Calculated properties

NaGaS in No. 12 | DFT-r2SCAN | magnetic moment: 0.00 μB/atom
ScMoZn₄ in No. 216 | DFT-r2SCAN | magnetic moment: 0.42 μB/atom